First-principles data

| Formula | Symmetry | Theory | Result |
|---|---|---|---|
| B2 Ba1 O6 Zn2 | P-1 | r2SCAN | rigidity modulus 25.4 GPa; Young's modulus 68.9 GPa; Poisson ratio (ν) 0.36; crystal density 4.34 g/cc; hydrostatic bulk modulus 65.8 GPa; A^U 3.1 |
| Gd3 Ni6 Si2 | Im-3m | r2SCAN | rigidity modulus 68.2 GPa; Young's modulus 172 GPa; Poisson ratio (ν) 0.27; crystal density 8.69 g/cc; hydrostatic bulk modulus 122 GPa; A^U 0.22 |
| B2 Fe1 O6 Sn1 | P-1 | r2SCAN+U | rigidity modulus 65.7 GPa; Young's modulus 174 GPa; Poisson ratio (ν) 0.32; crystal density 4.92 g/cc; hydrostatic bulk modulus 155 GPa; A^U 1.6 |
| Ca1 N1 Ni1 Si1 | P4/nmm | r2SCAN | rigidity modulus 64 GPa; Young's modulus 165 GPa |
| Ti3CoPd2 | P4/mmm | r2SCAN | rigidity modulus 48.5 GPa; Young's modulus 132 GPa; Poisson ratio (ν) 0.36; crystal density 7.73 g/cc; hydrostatic bulk modulus 152 GPa; A^U 0.70 |
| LaYNiPd | Amm2 | r2SCAN | rigidity modulus 23.4 GPa; Young's modulus 63.5 GPa; Poisson ratio (ν) 0.36; crystal density 7.19 g/cc; hydrostatic bulk modulus 74.6 GPa; A^U 0.45 |
| Ti2VAg | P4/mmm | r2SCAN | rigidity modulus 35.3 GPa; Young's modulus 95.9 GPa; Poisson ratio (ν) 0.36; crystal density 6.46 g/cc; hydrostatic bulk modulus 114 GPa; A^U 1.8 |
| Cd(C2H6OS)2(SCN)2 | P-1 | r2SCAN+rVV10 | rigidity modulus 6.8 GPa; Young's modulus 17.8 GPa; Poisson ratio (ν) 0.31; crystal density 1.98 g/cc; hydrostatic bulk modulus 14.2 GPa; A^U 2.2 |
| Cu1 Mg1 Pt1 Ti1 | F-43m | r2SCAN | rigidity modulus 53.6 GPa; Young's modulus 143 GPa; Poisson ratio (ν) 0.33; crystal density 9.15 g/cc; hydrostatic bulk modulus 144 GPa; A^U 1.8 |
| Ag1 Al1 La3 | C2/m | r2SCAN | rigidity modulus 18.1 GPa; Young's modulus 46.9 GPa; Poisson ratio (ν) 0.30; crystal density 6.25 g/cc; hydrostatic bulk modulus 38.3 GPa; A^U 0.59 |
| Cl3 Eu1 O12 | P63/m | r2SCAN | rigidity modulus 16.0 GPa; Young's modulus 40.3 GPa; Poisson ratio (ν) 0.26; crystal density 3.44 g/cc; hydrostatic bulk modulus 24.9 GPa; A^U 1.3 |
| Sb4 Si1 Te7 | P-3m1 | r2SCAN+D4 | rigidity modulus 22 GPa; Young's modulus 52 GPa |